## MoSc2O6 in No. 121
DFT (r2SCAN) results
volume: 12.2 Å³ per atom

## ordered GeSe0.5S1.5 in No. 8
DFT (r2SCAN) results
remark: signs depend on the cell's orientation
second-harmonic coefficient (d32): 2.56 pm/V
second-harmonic coefficient (d11): 1.94 pm/V
second-harmonic coefficient (d13): 0.88 pm/V
second-harmonic coefficient (d12): 0.61 pm/V
second-harmonic coefficient (d31): 0.41 pm/V
second-harmonic coefficient (d33): 0.36 pm/V

## Ir3Rh2W3 in No. 71
DFT (r2SCAN) results
mean Bader charge (W): 1.00 e
mean Bader charge (Rh): -0.33 e
mean Bader charge (Ir): -0.78 e

## BaIn2O4 in P21/c, In vacancy, site 4e at 0.44 0.25 0.45
r²SCAN with HSE06 band edges results
transition level above valence band (+3/+2): 0.36 eV
transition level below conduction band (+3/+2): 2.35 eV
transition level above valence band (+2/+1): 0.63 eV
transition level below conduction band (+2/+1): 2.08 eV
transition level above valence band (+1/0): 0.88 eV
transition level below conduction band (+1/0): 1.83 eV